First-principles data

Q: What does r2SCAN meta-GGA give for Cs2AgCl [R-3m]?
A: The volume of the conventional unit cell (hexagonal axes, Z = 3) is 580.6 Å³.

Q: What does r2SCAN+D4 give for BiS3Sb [Pnma]?
A: The volume of the conventional unit cell is 500.0 Å³ and the number of formula units Z is 4.

Task: estimate the BLYP result for Ba2O6TiZr [Fm-3m].
Answer: volume of the conventional unit cell 577.2 Å³ and number of formula units Z 4

Q: What does GGA-PBEsol give for zinc-blende BP [F-43m]?
A: The volume of the conventional unit cell (Z = 4) is 92.50 Å³.

Q: What does MACE-MPA-0 (machine-learned potential) give for Ta3Nb4N7 [I4/mmm]?
A: The volume of the conventional unit cell is 308.5 Å³ and the number of atoms in the cell is 28.

Q: What does GGA-PBE give for MgO2Zn [P4/mmm]?
A: The volume of the conventional unit cell (4 atoms) is 39.62 Å³.

Q: What does GGA-PBEsol give for Al2As2InN [Cm]?
A: The volume of the conventional unit cell is 230.4 Å³ and the number of atoms in the cell is 12.

Q: What does r2SCAN meta-GGA give for layered LiCoO2 [R-3m]?
A: The volume of the conventional unit cell (hexagonal axes) is 95.40 Å³ and the number of atoms in the cell is 12.

Q: What does GGA-PBEsol give for InNiSn [I4/mmm]?
A: The volume of the conventional unit cell (12 atoms) is 228.8 Å³.

Task: estimate the MACE-MPA-0 (machine-learned potential) result for Ti5W [P6/mmm].
Answer: volume of the conventional unit cell (Z = 1) 98.68 Å³

Task: estimate the r2SCAN meta-GGA result for NaSr2Ta3O9 [P-3c1].
Answer: volume of the conventional unit cell 382.8 Å³ and number of formula units Z 2

Task: estimate the PET-OMat-S (machine-learned potential) result for Hg3MgSe3Te [Cm].
Answer: volume of the conventional unit cell 501.1 Å³ and number of formula units Z 2